Computed values

With r2SCAN, we obtain for a dilute Au solute in rock-salt HfN (Fm-3m) an enthalpy of solution of Au of 4.70 eV, an Au solution enthalpy at saturation of 5.05 eV and a ΔV per Au atom of 19.2 Å³.